Calculated properties

| formula | symmetry | method | cell volume [Å³] | number of atoms in the cell | volume per atom [Å³] |
|---|---|---|---|---|---|
| monoclinic BaNi2As2 | C2/m | PET-OMat-S (machine-learned potential) | 204.1 | 10 | 20.41 |